{"formula": "Mn4Ta2O9", "sg": "P-3c1, No. 165", "xc": "r2SCAN", "conventional cell volume (Z = 2) [Å³]": 348.3, "volume per atom [Å³]": 11.61}